Simulation summary

Crystal & Space group & Functional & Remark & Result \\
\hline
Si$_3$C & P31m & PET-OMAD-S (machine-learned potential) & - & unit cell volume 175.4 Å³; number of atoms in the cell 12 \\
SnGe$_2$SSe$_5$ & Cm & rev-vdW-DF2 & - & cell volume V (18 atoms) 425.8 Å³ \\
KSn3SbTe5 & Cm & r2SCAN & - & unit cell volume (20 atoms) 689.6 Å³; volume per atom 34.48 Å³ \\
LaNi$_3$Ag$_2$ intermetallic & Cmmm & MACE-MPA-0 (machine-learned potential) & - & volume of the unit cell (Z = 2) 208.0 Å³; volume per atom 17.34 Å³ \\
Pt$_6$CuGa$_2$ intermetallic & P4$_2$/mnm & r2SCAN & - & volume of the unit cell (18 atoms) 262.4 Å³ \\
WSSe & P-6m2 & PBE+D3(BJ) & - & cell volume 111.4 Å³; number of formula units Z 2 \\
ScSe$_3$ (scandium selenide) & Cmcm & r²SCAN+D4 & - & unit-cell volume (16 atoms) 338.2 Å³ \\
La$_3$Co$_7$Pd$_2$ intermetallic & R-3m & PET-OMat-S (machine-learned potential) & - & conventional cell volume (hexagonal axes, 36 atoms) 590.6 Å³; volume per atom 16.41 Å³ \\
TiV$_2$SnS$_8$ (titanium vanadium tin sulfide) & P2/m & r²SCAN+D3(BJ) & - & cell volume V (12 atoms) 232.8 Å³; volume per atom 19.40 Å³ \\
Cs2KGaF6 & Fm-3m & PBEsol & - & cell volume (40 atoms) 716.4 Å³ \\
D019 YAl3 & P63/mmc & PBEsol & - & unit cell volume 153.5 Å³; number of formula units Z 2 \\
Sr4BiSbO & Cmcm & r²SCAN+rVV10 & - & unit-cell volume (28 atoms) 859.6 Å³; volume per atom 30.70 Å³ \\
Cd$_2$Sn$_2$BiAs$_3$ (cadmium tin bismuth arsenide) & C2 & r²SCAN+rVV10 & - & unit cell volume (16 atoms) 480.5 Å³ \\
LiLuS$_2$ (lithium lutetium sulfide) & P-3m1 & WC & - & conventional cell volume 76.46 Å³; number of atoms in the cell 4 \\
HfSnF$_6$ (hafnium tin fluoride) & P2/c & r²SCAN+rVV10 & - & cell volume V 213.0 Å³; number of atoms in the cell 16 \\
C36H22F10 & P-1 & r²SCAN+rVV10 & - & unit-cell volume (Z = 1) 669.8 Å³ \\
RuIr$_3$Si$_8$ (ruthenium iridium silicide) & Cmmm & MACE-MPA-0 (machine-learned potential) & - & unit cell volume (Z = 2) 374.8 Å³; volume per atom 15.62 Å³ \\
UHgP (uranium mercury phosphide) & P6$_3$/mmc & PBE & - & volume of the unit cell (6 atoms) 125.5 Å³ \\
Fe$_2$CoNi$_3$ intermetallic & C2 & PBE & - & volume of the conventional unit cell 134.1 Å³; number of atoms in the cell 12; volume per atom 11.18 Å³ \\
BiGeSbTe₄ & I4̄m2, no. 119 & PBEsol & - & volume of the conventional unit cell (Z = 2) 444.7 Å³; volume per atom 31.77 Å³ \\
MoNb$_3$Se$_2$Te$_6$ & P3m1 & r²SCAN+rVV10 & - & cell volume V 307.1 Å³; number of formula units Z 1 \\
VCu3 & P63/mmc & HSE06 & not the ground state & unit cell volume 105.7 Å³; number of formula units Z 2 \\
In3Al3As2Sb4 & P3m1 & LDA & - & unit cell volume (Z = 1) 344.3 Å³ \\
Ca$_2$La$_2$O$_5$ (calcium lanthanum oxide) & Cmce & HSE06 & - & volume of the conventional unit cell 530.6 Å³; number of atoms in the cell 36; volume per atom 14.74 Å³ \\